r2SCAN meta-GGA run on LaPtSi3 (I4mm) finished: cell volume (Z = 2) = 183.8 Å³
r2SCAN meta-GGA run on cubic IrSn2 (Fm-3m, No. 225) finished: volume of the unit cell (12 atoms) = 258.3 Å³, volume per atom = 21.52 Å³
r2SCAN meta-GGA run on monoclinic HfVNb2N4 (P2/m, No. 10) finished: volume of the conventional unit cell (8 atoms) = 84.87 Å³
MACE-MPA-0 (machine-learned potential) run on tetragonal Sn5SSe2Te2 (I4mm, No. 107) finished: volume of the unit cell = 594.4 Å³, number of formula units Z = 2
SevenNet-l3i5 (machine-learned potential) run on 3R-cuprous aluminate finished: unit cell volume (hexagonal axes) = 122.7 Å³, number of formula units Z = 3
r2SCAN meta-GGA run on tetragonal AgPH2 (I422, No. 97) finished: unit cell volume = 533.1 Å³, number of atoms in the cell = 32
r2SCAN+D3(BJ) run on SbP (P-3m1) finished: unit cell volume = 110.4 Å³, number of formula units Z = 2, volume per atom = 27.61 Å³
r2SCAN+rVV10 run on cubic NiFeZr4Ru3Te4 (P-43m, No. 215) finished: conventional cell volume (13 atoms) = 243.4 Å³
r2SCANh run on orthorhombic SrTa6O16 (Amm2, No. 38) finished: cell volume (46 atoms) = 588.3 Å³
r2SCAN0 run on rhombohedral Sr7CaZr8(BO3)16 (R-3, No. 148) finished: unit-cell volume (hexagonal axes) = 2878 Å³, number of formula units Z = 3, volume per atom = 11.99 Å³
r2SCAN+U run on triclinic GaTiF6 (P-1, No. 2) finished: volume of the conventional unit cell = 100.2 Å³, number of formula units Z = 1
r2SCAN+rVV10 run on Cs2Ba2AsSb (P4mm) finished: cell volume V = 287.3 Å³, number of formula units Z = 1, volume per atom = 47.88 Å³
r2SCAN meta-GGA run on CaIrO3-type aluminum oxide (Cmcm, No. 63) finished: unit-cell volume = 163.4 Å³, number of formula units Z = 4
r2SCAN+D3(BJ) run on CdHgZn2S4 (I-42m) finished: conventional cell volume (16 atoms) = 353.4 Å³
r2SCAN+rVV10+SOC run on Hf2SnS4Se2 (Cm) finished: unit cell volume (18 atoms) = 428.0 Å³
HSE06+D3 run on anglesite (PbSO4) (Pnma) (remark: D3 may have made this false) finished: cell volume (24 atoms) = 326.9 Å³, volume per atom = 13.62 Å³